| Formula | Symmetry | Method | Result |
|---|---|---|---|
| intermetallic ZrTaPt2Zn2 | Pmmn | r²SCAN | volume of the conventional unit cell 200.3 Å³; number of formula units Z 2; volume per atom 16.69 Å³ |
| strontium calcium telluride SrCa2Te3 | Immm | PET-OMat-S+D3(BJ) (machine-learned potential) | unit cell volume 394.7 Å³; number of atoms in the cell 12 |
| cesium samarium manganese selenide CsSmMnSe3 | Cmcm | r2SCAN+rVV10 | cell volume 749.0 Å³; number of formula units Z 4 |
| CuFe2Se4 | C2/m | PET-OMat-S (machine-learned potential) | unit cell volume 242.9 Å³; number of atoms in the cell 14 |